Simulation summary

## Li2SrTiS4 [I-42m]
r²SCAN results
bulk modulus B0: 43 GPa

## Pb₃Zr₅O [P6₃/mcm, no. 193]
r²SCAN results
bulk modulus B0: 119 GPa

## AlAs
r²SCAN results
bulk modulus B0: 76 GPa
experimental value: bulk modulus = 77 GPa (zincblende)

## RuFe₈S₈ [Fm3̄m, no. 225]
r²SCAN results
bulk modulus B0: 86 GPa

## RhNi₃ [I4/mmm, no. 139]
r²SCAN results
bulk modulus B0: 225 GPa

## HfNiNa₂O₄ [C2/c, no. 15]
r2SCAN+U results
bulk modulus B0: 116 GPa

## TmTaGe [P4/nmm]
r²SCAN results
bulk modulus B0: 120 GPa

## In₆ZrHf [I4mm, no. 107], (1,1) superlattice
PET-OMat-S (machine-learned potential) results
bulk modulus B0: 75 GPa

## pyroxene CoCaGe₂O₆
r²SCAN results
bulk modulus B0: 110 GPa

## Rh₂B [P6₃/mmc, no. 194]
r²SCAN results
bulk modulus B0: 257 GPa

## Zn₃C [R3̄m, no. 166]
GGA-PBEsol results
bulk modulus B0: 75 GPa

## Bi₂PdFeHf₂ [I4̄2d, no. 122]
r²SCAN results
bulk modulus B0: 128 GPa